DFT results

BiNbC2 (bismuth niobium carbide) (P63mc); r2SCAN+D3(BJ)-ATM; cell volume V (8 atoms) 154.2 Å³; volume per atom 19.27 Å³
Mn6GeGa (Amm2); SevenNet-0 (machine-learned potential) (remark: doubtful); unit-cell volume 193.4 Å³; number of atoms in the cell 16
Sc-Pd-Ni compound ScPdNi4 (F-43m); SG4; unit cell volume 298.6 Å³; number of formula units Z 4; volume per atom 12.44 Å³
Zr4Ti3SnO16 (Pmm2); GGA-PBEsol; volume of the conventional unit cell 283.1 Å³; number of atoms in the cell 24
R-manganese dioxide; GGA-PBE; volume of the unit cell 122.6 Å³; number of atoms in the cell 12
Hg4Te3S (P-43m); Stillinger-Weber (force field); volume of the unit cell (8 atoms) 250.8 Å³; volume per atom 31.35 Å³
SnSi3O8 (C2); rigid-ion Morse (force field); cell volume 354.4 Å³; number of formula units Z 2; volume per atom 14.77 Å³
Sc2TiZnN (scandium titanium zinc nitride) (P4/mmm); PET-OMat-S (machine-learned potential); unit cell volume (Z = 1) 79.72 Å³
Fe-Ru-In-Ga compound Fe2Ru4InGa (P4/mmm); MACE-MPA-0 (machine-learned potential); unit-cell volume 115.0 Å³; number of formula units Z 1
Ta4SnC2As (P-6m2); DFT-LDA; cell volume V (8 atoms) 115.0 Å³; volume per atom 14.37 Å³
Hf3ZrO8 (hafnium zirconium oxide) (Pmmm); PET-OMAD-S (machine-learned potential); unit cell volume (12 atoms) 127.6 Å³
Li2SiO3 (Cmc21); r2SCAN+rVV10; unit-cell volume 231.5 Å³; number of formula units Z 4
Ru-Sn-Pb compound Ru2SnPb3 (Fmm2); r2SCAN+rVV10; unit cell volume (24 atoms) 502.2 Å³
BiCuO2 (bismuth copper oxide) (P4/nmm); HSE; volume of the unit cell (8 atoms) 103.4 Å³
Y3Ag2AuCu3In3 (Imm2); r²SCAN; unit-cell volume (Z = 2) 470.4 Å³
HfSSe (P3m1); rev-vdW-DF2; volume of the unit cell 70.73 Å³; number of atoms in the cell 3; volume per atom 23.58 Å³